DFT results

We ran DFT-r2SCAN on NaCuTiSe₃ in #11 and found that its electrons per atom (filled shells, Cu 3d) is 9.7, its band centre from the valence band top (filled shells, Cu 3d) is -2.76 eV, its electrons per atom (filled shells, Ti 3d) is 2.7, its band centre from the valence band top (filled shells, Ti 3d) is -2.92 eV, its electrons per atom (filled shells, Se 4p) is 4.8 and its band centre from the valence band top (filled shells, Se 4p) is -3.20 eV.

We ran DFT-r2SCAN on Ti₆Sn₂As in #189 and found that its electrons per atom (filled shells, As 4s) is 1.5, its band centre from the Fermi level (filled shells, As 4s) is -12.41 eV, its electrons per atom (filled shells, As 4p) is 3.8 and its band centre from the Fermi level (filled shells, As 4p) is -4.53 eV.

We ran r2SCAN+U on Ag₂CuFeF₇ in #15 and found that its electrons per atom (filled shells, F 2p) is 5.7 and its band centre from the valence band top (filled shells, F 2p) is -4.35 eV.

We ran r2SCAN+rVV10 on CoSn₃Te in #4 and found that its electrons per atom (filled shells, Co 3d) is 8.1, its band centre from the Fermi level (filled shells, Co 3d) is -1.68 eV, its electrons per atom (filled shells, Sn 5s) is 1.6, its band centre from the Fermi level (filled shells, Sn 5s) is -7.07 eV, its electrons per atom (filled shells, Sn 5p) is 2.4 and its band centre from the Fermi level (filled shells, Sn 5p) is -3.31 eV.

We ran DFT-r2SCAN on BaAu₃Sn in #107 and found that its electrons per atom (filled shells, Ba 5p) is 6.0, its band centre from the Fermi level (filled shells, Ba 5p) is -13.79 eV, its electrons per atom (filled shells, Au 5d) is 9.8, its band centre from the Fermi level (filled shells, Au 5d) is -4.42 eV, its electrons per atom (filled shells, Sn 5s) is 1.6 and its band centre from the Fermi level (filled shells, Sn 5s) is -7.56 eV.

When LaSc₂ in #164 is calculated with DFT-r2SCAN, the electrons per atom (filled shells, La 5d) is 2.6, the band centre from the Fermi level (filled shells, La 5d) is -0.99 eV, the electrons per atom (filled shells, La 4f) is 0.1, the band centre from the Fermi level (filled shells, La 4f) is -0.58 eV, the electrons per atom (filled shells, Sc 3d) is 1.8 and the band centre from the Fermi level (filled shells, Sc 3d) is -0.81 eV.

When BaB2O4 in R3c is calculated with DFT-r2SCAN, the electrons per atom (filled shells, Ba 5p) is 5.9, the band centre from the valence band top (filled shells, Ba 5p) is -9.99 eV, the electrons per atom (filled shells, B 2p) is 1.1, the band centre from the valence band top (filled shells, B 2p) is -4.73 eV, the electrons per atom (filled shells, O 2p) is 5.0 and the band centre from the valence band top (filled shells, O 2p) is -2.71 eV.

We ran DFT-r2SCAN on MnPdRhSe₄ in #8 and found that its electrons per atom (filled shells, Se 4p) is 4.5 and its band centre from the Fermi level (filled shells, Se 4p) is -3.92 eV.

When BaSmFe₂O₅ in #123 is calculated with r2SCAN+U, the electrons per atom (filled shells, Ba 5p) is 5.9, the band centre from the valence band top (filled shells, Ba 5p) is -12.78 eV, the electrons per atom (filled shells, Sm 5d) is 1.3, the band centre from the valence band top (filled shells, Sm 5d) is -4.62 eV, the electrons per atom (filled shells, Fe 3d) is 5.9 and the band centre from the valence band top (filled shells, Fe 3d) is -6.08 eV.

We ran DFT-r2SCAN on Y₂RhGeSi in #12 and found that its electrons per atom (filled shells, Ge 4p) is 2.9, its band centre from the Fermi level (filled shells, Ge 4p) is -3.04 eV, its electrons per atom (filled shells, Si 3p) is 3.1 and its band centre from the Fermi level (filled shells, Si 3p) is -2.75 eV.

We ran DFT-r2SCAN on ScZr₂AuN in #123 and found that its electrons per atom (filled shells, N 2p) is 4.1 and its band centre from the Fermi level (filled shells, N 2p) is -4.95 eV.

We ran r2SCAN+rVV10 on C₁₃H₁₉NO₄S in #4 and found that its electrons per atom (filled shells, N 2p) is 3.5, its band centre from the valence band top (filled shells, N 2p) is -4.45 eV, its electrons per atom (filled shells, S 3p) is 1.5 and its band centre from the valence band top (filled shells, S 3p) is -6.96 eV.

We ran r2SCAN+U+rVV10 on FeCrO₂Cl₂ in #25 and found that its electrons per atom (filled shells, Cl 3p) is 5.4 and its band centre from the valence band top (filled shells, Cl 3p) is -2.78 eV.

When La₃Ni₂Pt₇ in #166 is calculated with DFT-r2SCAN, the electrons per atom (filled shells, La 5d) is 2.1, the band centre from the Fermi level (filled shells, La 5d) is -3.33 eV, the electrons per atom (filled shells, La 4f) is 0.2, the band centre from the Fermi level (filled shells, La 4f) is -2.45 eV, the electrons per atom (filled shells, Ni 3d) is 8.8 and the band centre from the Fermi level (filled shells, Ni 3d) is -1.75 eV.

When CaY₆Se₈ in #225 is calculated with r2SCAN+rVV10, the electrons per atom (filled shells, Y 4d) is 2.1, the electrons per atom (filled shells, Se 4p) is 4.7 and the band centre from the Fermi level (filled shells, Se 4p) is -4.63 eV.

We ran DFT-r2SCAN on Ca₃Pd₂As₄ in #12 and found that its electrons per atom (filled shells, Pd 4d) is 9.4, its band centre from the Fermi level (filled shells, Pd 4d) is -3.20 eV, its electrons per atom (filled shells, As 4s) is 1.7, its band centre from the Fermi level (filled shells, As 4s) is -11.24 eV, its electrons per atom (filled shells, As 4p) is 4.0 and its band centre from the Fermi level (filled shells, As 4p) is -3.28 eV.

When ScNi₈ in #139 is calculated with DFT-r2SCAN, the electrons per atom (filled shells, Sc 3d) is 2.1, the band centre from the Fermi level (filled shells, Sc 3d) is -2.69 eV, the electrons per atom (filled shells, Ni 3d) is 8.8 and the band centre from the Fermi level (filled shells, Ni 3d) is -2.12 eV.

We ran r2SCAN+U on K₃Sr₂NpO₆ in #12 and found that its electrons per atom (filled shells, O 2p) is 5.0 and its band centre from the valence band top (filled shells, O 2p) is -2.60 eV.

We ran r2SCAN+rVV10 on HgSiTe₃ in #12 and found that its electrons per atom (filled shells, Hg 5d) is 10, its band centre from the valence band top (filled shells, Hg 5d) is -7.04 eV, its electrons per atom (filled shells, Si 3p) is 2.5, its electrons per atom (filled shells, Te 5s) is 1.8, its band centre from the valence band top (filled shells, Te 5s) is -11.07 eV and its electrons per atom (filled shells, Te 5p) is 4.4.

When Pd₂BiSb in #187 is calculated with DFT-r2SCAN, the electrons per atom (filled shells, Sb 5s) is 1.7, the band centre from the Fermi level (filled shells, Sb 5s) is -9.50 eV, the electrons per atom (filled shells, Sb 5p) is 3.2 and the band centre from the Fermi level (filled shells, Sb 5p) is -3.48 eV.

We ran DFT-r2SCAN on HgZn(SeCN)₄ in #82 and found that its electrons per atom (filled shells, N 2p) is 3.8, its band centre from the valence band top (filled shells, N 2p) is -4.26 eV, its electrons per atom (filled shells, Se 4p) is 4.2 and its band centre from the valence band top (filled shells, Se 4p) is -1.89 eV.

We ran r2SCAN+U on KTlPuCl₆ in #9 and found that its electrons per atom (filled shells, K 3p) is 6.0, its band centre from the valence band top (filled shells, K 3p) is -11.77 eV, its electrons per atom (filled shells, Tl 6s) is 2.0, its band centre from the valence band top (filled shells, Tl 6s) is -2.62 eV, its electrons per atom (filled shells, Tl 6p) is 0.6 and its electrons per atom (filled shells, Pu 6d) is 2.2.

When PrRuSi₂ in #11 is calculated with DFT-r2SCAN, the electrons per atom (filled shells, Pr 5d) is 2.3, the band centre from the Fermi level (filled shells, Pr 5d) is -2.53 eV, the electrons per atom (filled shells, Ru 4d) is 7.5, the band centre from the Fermi level (filled shells, Ru 4d) is -2.73 eV, the electrons per atom (filled shells, Si 3p) is 2.7 and the band centre from the Fermi level (filled shells, Si 3p) is -3.43 eV.

When CuFeAlO₄ in #4 is calculated with r2SCAN+U, the electrons per atom (filled shells, Cu 3d) is 9.2, the band centre from the valence band top (filled shells, Cu 3d) is -3.42 eV, the electrons per atom (filled shells, Fe 3d) is 5.7, the band centre from the valence band top (filled shells, Fe 3d) is -5.77 eV, the electrons per atom (filled shells, Al 3p) is 0.6 and the band centre from the valence band top (filled shells, Al 3p) is -4.72 eV.

We ran r2SCAN+U on InNpVCl6 in P-31c and found that its electrons per atom (filled shells, In 5s) is 2.0, its band centre from the valence band top (filled shells, In 5s) is -2.53 eV, its electrons per atom (filled shells, In 5p) is 0.6, its electrons per atom (filled shells, Np 6d) is 1.6, its electrons per atom (filled shells, Np 5f) is 4.2 and its band centre from the valence band top (filled shells, Np 5f) is -0.46 eV.

We ran DFT-r2SCAN on Co₆NiAs₄ in #187 and found that its electrons per atom (filled shells, As 4p) is 3.7 and its band centre from the Fermi level (filled shells, As 4p) is -5.11 eV.

When UPu₂S₅ in #62 is calculated with DFT-r2SCAN, the electrons per atom (filled shells, S 3p) is 4.4 and the band centre from the Fermi level (filled shells, S 3p) is -3.47 eV.

When BaIr₂Sn₂ in #139 is calculated with DFT-r2SCAN, the electrons per atom (filled shells, Sn 5p) is 2.9 and the band centre from the Fermi level (filled shells, Sn 5p) is -3.39 eV.

We ran r2SCAN+rVV10 on BaCuScTe₂S in #63 and found that its electrons per atom (filled shells, Ba 5p) is 6.0, its band centre from the valence band top (filled shells, Ba 5p) is -13.51 eV, its electrons per atom (filled shells, Cu 3d) is 9.8, its band centre from the valence band top (filled shells, Cu 3d) is -2.30 eV, its electrons per atom (filled shells, Sc 3d) is 1.7 and its band centre from the valence band top (filled shells, Sc 3d) is -2.75 eV.

We ran DFT-r2SCAN on LaNi₂Sb₂ in #12 and found that its electrons per atom (filled shells, La 5d) is 2.3, its band centre from the Fermi level (filled shells, La 5d) is -2.64 eV, its electrons per atom (filled shells, La 4f) is 0.2, its band centre from the Fermi level (filled shells, La 4f) is -1.75 eV, its electrons per atom (filled shells, Ni 3d) is 9.0 and its band centre from the Fermi level (filled shells, Ni 3d) is -1.88 eV.

When SnTeSe₄ in #10 is calculated with r2SCAN+rVV10, the electrons per atom (filled shells, Sn 5s) is 1.3, the band centre from the Fermi level (filled shells, Sn 5s) is -7.93 eV, the electrons per atom (filled shells, Sn 5p) is 2.1, the electrons per atom (filled shells, Te 5s) is 2.0, the band centre from the Fermi level (filled shells, Te 5s) is -11.41 eV and the electrons per atom (filled shells, Te 5p) is 3.2.

We ran DFT-r2SCAN on Fe₄CoPtSi₂ in #115 and found that its electrons per atom (filled shells, Fe 3d) is 6.8, its band centre from the Fermi level (filled shells, Fe 3d) is -2.73 eV, its electrons per atom (filled shells, Co 3d) is 7.9, its band centre from the Fermi level (filled shells, Co 3d) is -2.62 eV, its electrons per atom (filled shells, Pt 5d) is 9.0 and its band centre from the Fermi level (filled shells, Pt 5d) is -4.98 eV.